DFT results

crystal; space group; case; method; remark; result
SrCoRhO6; P1; -; r2SCAN+U; -; "bandgap pressure coefficient αP -9.2 meV/GPa; computed band gap volume deformation potential 0.95 eV; computed derivative of the smallest direct gap with respect to ln V 0.95 eV; d ln μ/d ln V of the magnetic moment μ 0.27; K 103 GPa"
tetragonal CaMnRuAs2; No. 119; -; r2SCAN; -; density of states at the Fermi level 0.47 per eV per atom
rhombohedral Mo3Ru3Ga2; No. 160; (0001) in-plane biaxial strain of +2%; r2SCAN; -; "unit-cell edge length a 4.424 Å; lattice parameter c 20.89 Å; calculated density 10.28 g/cm3; mean nearest-neighbor separation 2.583 Å; shortest Mo–neighbor distance in the first coordination shell 2.540 Å; d_max from Mo to its first coordination shell 2.712 Å"
Ir (100)–monolayer GeSe interface; -; -; r2SCAN+rVV10; the sheet didn't stay whole; "unrelaxed work of separation W_sep 3.649 J/m²; work function Φ of the contact 5.743 eV; change in vacuum level upon adsorption of the 2D material -1.754 eV"
orthorhombic Mn3Co2RuAs3; No. 38; -; r2SCAN with spin–orbit coupling; -; spin magnetization μ₀M 1.19 T
tetragonal Ba3LaO4; No. 139; -; r2SCAN; -; formation energy per atom -2.8 eV/atom
tetragonal Ag2RhGa; No. 123; -; r2SCAN; -; formation energy per atom -0.1 eV/atom
cubic Tl2UPuO6; No. 225; -; HSE06; -; computed minimum direct energy gap 2.76 eV
Al42.86N14.29O42.86 glass (at.%); -; Ni_{Al}, mean of the individual site values; HSE06; "this method failed its lab check in oxides; a learned potential made the glass"; "acceptor ionization energy (0/−) 1.61 eV; (0/−) charge transition level below the CBM 2.96 eV"
monoclinic CuZnGa3; No. 12; -; r2SCAN; -; volume per atom 16 Å3/atom
tetragonal NaLi2CuBr4; No. 121; -; r2SCAN+rVV10; -; "electron DOS mass mde 0.36 m_0; electron effective density of states (Nc) at 300 K 5.4e+18 cm⁻³; ΔE to next CB 1.28 eV; mh* 31 m_0; density of states effective mass of holes 33 m_0; 300 K effective density of valence-band states NV 4.9e+21 cm⁻³"
rhombohedral Ge2O3; No. 148; -; r2SCAN+rVV10 shifted to the HSE06 gap; -; "n∞ 1.99; ε∞ 3.95; real part of the complex refractive index at 589 nm 2.04; long-wavelength refractive-index anisotropy 0.070; refractive-index anisotropy at 589 nm 0.077; Abbe value 24"
monoclinic LiLaO2; No. 14; conduction-band electrons; HSE06 with spin–orbit coupling; -; "Seebeck coefficient α for a doping density of 1e+18/cm³ at 300 K -595 μV K⁻¹; Seebeck coefficient α for a doping density of 1e+19/cm³ at 300 K -397 μV K⁻¹; Seebeck coefficient α for a doping density of 1e+20/cm³ at 300 K -209 μV K⁻¹; Seebeck coefficient α for a doping density of 1e+21/cm³ at 300 K -70 μV K⁻¹"
orthorhombic Sr2CaP4; No. 43; -; r2SCAN with spin–orbit coupling; The undoped crystal's own electrons and holes change the coefficient by 10 μV/K or more up to 10¹⁸ per cm³ at 900 K, and the second set's often at heavier doping and lower temperature too. Those values hang on the gap, and on giving electrons and holes the same relaxation time. r2SCAN usually makes a gap too narrow. HSE06 gives these bands a gap of 1.50 eV; "Seebeck coefficient at zero doping and T = 600 K -498 μV K⁻¹; Seebeck coefficient at zero doping and T = 900 K -353 μV K⁻¹"
BiIn3S4; Cc; -; HSE06+D3; -; "computed minimum direct energy gap 1.29 eV; calculated density 5.83 g/cm3; signed distance to the hull of all other phases (positive above) 118 meV/atom"
monoclinic Sr2In2O5; No. 12; conduction-band electrons; HSE06 with spin–orbit coupling; -; "Seebeck coefficient α for a doping density of 1e+18/cm³ at 600 K -427 μV K⁻¹; Seebeck coefficient α for a doping density of 1e+19/cm³ at 600 K -235 μV K⁻¹; Seebeck coefficient α for a doping density of 1e+20/cm³ at 600 K -83 μV K⁻¹"
hexagonal Hf (hafnium); No. 194; -; r2SCAN; -; "F_vib including zero-point energy at 50 K 17 meV/atom; F_vib including zero-point energy at 100 K 10 meV/atom; F_vib including zero-point energy at 200 K -20 meV/atom; F_vib including zero-point energy at 298 K -61 meV/atom; F_vib including zero-point energy at 600 K -233 meV/atom; F_vib including zero-point energy at 1000 K -521 meV/atom"
triclinic C24H10Br2F8N4; No. 2; -; r2SCAN+rVV10; -; "average volume of carbon atoms by Bader partitioning 9.4 Å3; average volume of hydrogen atoms by Bader partitioning 6.3 Å3; average volume of nitrogen atoms by Bader partitioning 14.5 Å3; average volume of bromine atoms by Bader partitioning 32.5 Å3; average volume of fluorine atoms by Bader partitioning 14.5 Å3"
B-niobium pentoxide; No. 15; Ge_{Nb}; r2SCAN with HSE06 band edges; -; "(+/0) charge transition level above the VBM 0.63 eV; donor ionization energy (+/0) 3.44 eV; acceptor ionization energy (0/−) 1.15 eV; (0/−) charge transition level below the CBM 2.92 eV"
rhombohedral YSc2MgCu4; No. 166; -; r2SCAN; -; "average partial charge on yttrium by Bader partitioning 1.56 e; average partial charge on scandium by Bader partitioning 1.47 e; average partial charge on magnesium by Bader partitioning 1.54 e; average partial charge on copper by Bader partitioning -1.51 e"
orthorhombic Ga2Al2As2O9; No. 55; Ge_{As}; r2SCAN with HSE06 band edges; -; "zero-phonon line for electron capture in charge state 0 2.87 eV; Franck–Condon relaxation energy on electron trapping by the 0 charge state 1.40 eV; mean phonon energy of the q → q − 1 electron-capture transition with q = 0 64 meV; Huang–Rhys factor S (lower bound, electron capture, q = 0) 22.0; emission peak energy for radiative electron capture in charge state 0 1.47 eV"
tetragonal Al2BiP; No. 122; -; r2SCAN+rVV10; -; phonon thermal conductivity κph in the direction where it is highest, from the Boltzmann equation with r2SCAN at 300 K 24.13 W/(m K)
Pm-3m LaSn3(100) on I4/mmm Ba4As2O(001); -; -; r2SCAN+rVV10; this method failed a lab check: work of separation; work of separation per unit area 0.777 J/m²
BaAgScS3; Cmcm; -; r2SCAN; -; formation energy per atom -1.8 eV/atom